First-principles data

Mo5Cr4 (I4/mmm, tetragonal) by r²SCAN (remark: The state that began with all its spins parallel has lost its moments, and lies 208 meV per spin above this order in r2SCAN, which is far less than parallel spins do in the model. So its spins don't follow the model, and none of these values can be relied on) -> Neel temperature 1850 K, mean field temperature 2610 K, Curie Weiss temperature -2250 K, magnon bandwidth 920 meV
Fr2OsBrClF4 (Fmm2, orthorhombic) by r²SCAN -> Neel temperature 3.3 K, mean field temperature 5.4 K, Curie Weiss temperature -6.8 K, magnon bandwidth 1.5 meV, fastest magnon speed 1.1 km/s, slowest magnon speed 0.31 km/s
Mg2MnTe3 (Cc, monoclinic) by r²SCAN -> Neel temperature 17 K, mean field temperature 104 K, Curie Weiss temperature -106 K, magnon bandwidth 11 meV, fastest magnon speed 6.6 km/s
Ra2NiWO6 (Fm-3m, cubic) by r²SCAN+U -> Neel temperature 28 K, mean field temperature 38 K, Curie Weiss temperature -40 K, magnon bandwidth 10 meV
BaSr2Fe2O6 (I4/mmm) by r²SCAN -> Neel temperature 392 K, mean field temperature 795 K, Curie Weiss temperature -766 K, magnon bandwidth 89 meV, fastest magnon speed 37 km/s, slowest magnon speed 1.8 km/s
Sr2Mn2OSe2F2 (I4/mmm, tetragonal) by r²SCAN -> Neel temperature 131 K, mean field temperature 475 K, Curie Weiss temperature -862 K, magnon bandwidth 48 meV, fastest magnon speed 13 km/s
SrLaCuAlO5 (Pbcm) by r²SCAN -> Neel temperature 217 K, mean field temperature 438 K, Curie Weiss temperature -283 K, magnon bandwidth 504 meV, fastest magnon speed 160 km/s
CaCo3Si4O12 (P1, triclinic) by r²SCAN+U -> Neel temperature 17 K, mean field temperature 31 K, Curie Weiss temperature 19 K, magnon bandwidth 9.1 meV, fastest magnon speed 0.73 km/s, slowest magnon speed 0.59 km/s
HfMoO4 (C2/m, monoclinic) by r²SCAN+U -> Neel temperature 63 K, mean field temperature 163 K, Curie Weiss temperature 134 K
LiBi2MnO6 (R3, rhombohedral) by r²SCAN+U -> Neel temperature 266 K, mean field temperature 516 K, Curie Weiss temperature 510 K, magnon bandwidth 200 meV
Fr2KMn2F7 (I4/mmm) by r²SCAN+U -> Neel temperature 45 K, mean field temperature 87 K, Curie Weiss temperature -93 K, magnon bandwidth 9.0 meV, fastest magnon speed 3.7 km/s
C10H6CuN4NiS4 (P4_2/mmc, tetragonal) by r²SCAN+rVV10 -> Neel temperature 8.3 K, mean field temperature 13 K, Curie Weiss temperature -13 K, magnon bandwidth 6.9 meV, fastest magnon speed 4.9 km/s, slowest magnon speed 2.1 km/s